{"compound": "MnPd12Sb3", "space_group": "P4/mmm", "method": "r2SCAN", "manganese 3d density of states at the Fermi energy per eV per manganese atom": 0.068, "palladium 4d density of states at the Fermi energy per eV per palladium atom": 0.21, "antimony 5s density of states at the Fermi energy per eV per antimony atom": 0.038, "antimony 5p density of states at the Fermi energy per eV per antimony atom": 0.40}
{"compound": "Ba2PdPt3Sb4", "space_group": "P-4m2", "method": "r2SCAN", "barium 5d density of states at the Fermi energy per eV per barium atom": 0.43, "palladium 4d density of states at the Fermi energy per eV per palladium atom": 0.42, "platinum 5d density of states at the Fermi energy per eV per platinum atom": 0.36, "antimony 5s density of states at the Fermi energy per eV per antimony atom": 0.068, "antimony 5p density of states at the Fermi energy per eV per antimony atom": 0.51}